DFT results

Compound; Space group; Functional; Result
rock-salt InAs; Fm-3m; DFT-PBEsol; "cell volume V (Z = 4) 180.8 Å³; volume per atom 22.60 Å³"
Hf6Zr2C; Fm-3m; DFT (r2SCAN); "cell volume V (Z = 4) 741.6 Å³; volume per atom 20.60 Å³"
hafnium dioxide; P42/nmc; SCAN+rVV10; cell volume V (6 atoms) 64.89 Å³
Li3CuCl4; R3m; DFT (r2SCAN); "cell volume V (hexagonal axes) 478.1 Å³; number of atoms in the cell 24; volume per atom 19.92 Å³"
Ce4CmO10; I4/mmm; DFT (r2SCAN); cell volume V (30 atoms) 399.9 Å³
Li2ZnCl4; Fd-3m; DFT (r2SCAN); "cell volume V 1098 Å³; number of formula units Z 8; volume per atom 19.61 Å³"
fluorite-type copper dialuminide; -; DFT-PBEsol; "cell volume V 187.1 Å³; number of atoms in the cell 12; volume per atom 15.59 Å³"
RbCdScSe3; Cmcm; DFT-PBEsol; cell volume V (Z = 4) 656.2 Å³
cubic barium titanium oxide; -; r²SCAN+rVV10; "cell volume V 63.15 Å³; number of formula units Z 1"
gallium orthoniobate; I-4; DFT-PBEsol; "cell volume V 299.4 Å³; number of atoms in the cell 12"
epsilon-Ag3Sn; -; r²SCAN+rVV10; cell volume V (Z = 2) 147.6 Å³
rutile stannic oxide; P42/mnm; PBE+D3(BJ); "cell volume V 75.60 Å³; number of atoms in the cell 6"
MoReTe4; P-6m2; DFT (LDA); "cell volume V (6 atoms) 142.2 Å³; volume per atom 23.70 Å³"
(CO2)2(SO3); P21; r²SCAN+rVV10; "cell volume V (Z = 2) 279.6 Å³; volume per atom 13.98 Å³"
LiNi3Cu3Sn; Amm2; DFT-PBEsol; cell volume V (Z = 2) 194.6 Å³
GdBiTe3; R3m; DFT (r2SCAN); cell volume V (hexagonal axes, 15 atoms) 542.6 Å³
Sr2SnS4; Ama2; DFT (r2SCAN); cell volume V (28 atoms) 765.2 Å³
In3GaPSb3; R3m; DFT (r2SCAN); "cell volume V (hexagonal axes, 24 atoms) 748.3 Å³; volume per atom 31.18 Å³"
Sn3TiS2Se6; P-3m1; PBE+D3(BJ); "cell volume V 284.4 Å³; number of atoms in the cell 12; volume per atom 23.70 Å³"
ZrGeSi2O8; C2; SevenNet-0 (machine-learned potential); "cell volume V 445.0 Å³; number of atoms in the cell 24; volume per atom 18.54 Å³"
HfTaTiN3; Imm2; SevenNet-0 (machine-learned potential); cell volume V (12 atoms) 129.1 Å³
NaRhGeO4; Pmmn; DFT (r2SCAN); "cell volume V 341.0 Å³; number of atoms in the cell 28"
Pt4Ge; Cmmm; DFT (r2SCAN); cell volume V (10 atoms) 161.1 Å³
chalcopyrite silver gallium diselenide; I-42d; DFT-PBE; "cell volume V 413.1 Å³; number of formula units Z 4; volume per atom 25.82 Å³"